Task: estimate the r2SCAN result for La2EuS4 [I-42d, no. 122] (600 K).
Answer: cutoff frequency for 50% of the phonon heat transport 36 cm-1 and cutoff frequency for 90% of the phonon heat transport 96 cm-1

Q: What does Stillinger-Weber (force field) give for CdZn4Se4Te [R3m]?
A: The volume per atom is 24.8 Å^3/atom.

Task: estimate the r²SCAN+rVV10 result for RbDy2Cl7 [Pnma] (at 300 K).
Answer: median group velocity vg of the heat carriers in the most thermally resistive direction 1.2 km s⁻¹ and median τph (heat carriers, lowest-κ direction) 7.6 ps

Task: estimate the r2SCAN result for YRh2IrGa4 [R-3m, no. 166].
Answer: Bader volume averaged over Y sites 16.3 Å³, Bader volume averaged over Rh sites 19.4 Å³, Bader volume averaged over Ir sites 18.2 Å³ and Bader volume averaged over Ga sites 14.4 Å³

Q: What does r²SCAN+rVV10 give for Te2S [Pmc21, no. 26]?
A: The computed energy band gap is 1.21 eV.

Task: estimate the r²SCAN + spin-orbit coupling result for Sc4CoPt2 [R-3m].
Answer: magnetocrystalline anisotropy K 1.24 MJ/m³ and magnetocrystalline anisotropy energy 1.0 meV per magnetic atom

Task: estimate the r²SCAN+rVV10 result for CuCdCl4 [C2/c, no. 15].
Answer: VB effective density of states at 300 K 3.7e+20 cm⁻³ and splitting between the top valence band and the next same-spin band 0.00 eV

Task: estimate the LDA result for RbAuS2 [Cmcm, no. 63].
Answer: CBM effective mass 0.57 m0

Task: estimate the r2SCAN result for SrRh2B2 [I4/mmm, no. 139].
Answer: real part of the relative permittivity at 633 nm 4.4 and ε2 at 633 nm 12

Task: estimate the HSE06 result for MgZn2NiO4 [Cmmm, no. 65].
Answer: formation energy -1.77 eV/atom

Q: What does r²SCAN+U give for Ni6O7 [P-1]?
A: The hydrostatic pressure coefficient of the energy gap is -2.6 meV/GPa, the computed ∂Eg/∂(ln V) is 0.46 eV, the computed direct-gap volume deformation potential aV is 0.39 eV, the logarithmic volume derivative of the magnetic moment is 0.28 and the bulk modulus under hydrostatic loading is 176 GPa.

Task: estimate the PBEsol result for Nb substituting for Zn in chalcopyrite ZnGeP2 [I-42d] (1 in 8).
Answer: largest single-site spin moment (m_max) 0.409 μB